Compound	Symmetry	Functional	Remark	Result
ordered In0.4Al0.6P	R3m, no. 160	PBEsol	-	unit cell volume (hexagonal axes, 30 atoms) 669.8 Å³; volume per atom 22.33 Å³
NbFe2Pd8	C2/m, no. 12	r2SCAN	-	cell volume (Z = 2) 324.1 Å³
Sr3PbH2	Cmcm	r2SCAN	-	unit cell volume 659.7 Å³; number of atoms in the cell 24
Ca3CSe	Pnma, no. 62	r2SCAN	-	unit cell volume 475.4 Å³; number of formula units Z 4; volume per atom 23.77 Å³
CoCu	P-3m1, no. 164	MACE-MPA-0 (machine-learned potential)	-	unit cell volume (Z = 2) 45.65 Å³; volume per atom 11.41 Å³
CsOH·2H2O	I4mm, no. 107	r²SCAN+rVV10	-	volume of the conventional unit cell (Z = 2) 192.4 Å³
Eu3GeS4Br2	R3	r²SCAN+rVV10	-	unit-cell volume (hexagonal axes) 849.0 Å³; number of formula units Z 3
Zr4Co3RuSi4	P-1, no. 2	PBEsol	doubtful: it relaxed to a cell whose proportions differ from the given one's by over 8%	unit cell volume (12 atoms) 177.4 Å³
WMn2AlB4	Pmmm, no. 47	MACE-MPA-0 (machine-learned potential)	-	volume of the conventional unit cell (8 atoms) 72.25 Å³
B3AsO6	C2, no. 5	PBE	-	volume of the conventional unit cell 1476 Å³; number of atoms in the cell 40
PbMg5TeSSe4	Cm, no. 8	PBEsol	-	cell volume V 681.8 Å³; number of atoms in the cell 24; volume per atom 28.41 Å³
Al2CrSe4	C2/m, no. 12	r2SCAN	-	unit cell volume 338.0 Å³; number of atoms in the cell 14
Tl3MgCd2F9	P-3m1, no. 164	r2SCAN	-	cell volume V 236.0 Å³; number of formula units Z 1; volume per atom 15.73 Å³
Au	Fm-3m, no. 225	PBE	-	unit cell volume (4 atoms) 71.80 Å³
Ge	I4/mmm	r2SCAN	-	volume of the conventional unit cell 37.50 Å³; number of atoms in the cell 2
Zn3CoFe8O16	P-4m2, no. 115	HSE06	-	cell volume V 300.4 Å³; number of formula units Z 1
LaAuBi	C2/m, no. 12	r²SCAN+rVV10	-	unit cell volume 331.2 Å³; number of atoms in the cell 12
FrGaS2	C2/c, no. 15	PBEsol	-	unit-cell volume 500.1 Å³; number of formula units Z 4; volume per atom 31.26 Å³
GaAl2B2Sb5	R3m, no. 160	PBEsol	-	unit-cell volume (hexagonal axes, 60 atoms) 1467 Å³; volume per atom 24.45 Å³
AuLi3	Pm-3m	MS-B86bl	-	unit cell volume 62.68 Å³; number of atoms in the cell 4
Ti5Fe4Ga	P4/mmm	r2SCAN	-	cell volume (Z = 1) 132.4 Å³
KCu2TiCl8	P-1, no. 2	r²SCAN+U+rVV10	-	unit cell volume (Z = 1) 293.6 Å³
Ta5Si3N	P63/mcm	PBE	-	unit cell volume (Z = 2) 261.7 Å³; volume per atom 14.54 Å³
AlGaN2	Cmmm, no. 65	LDA	-	cell volume 177.6 Å³; number of formula units Z 4; volume per atom 11.10 Å³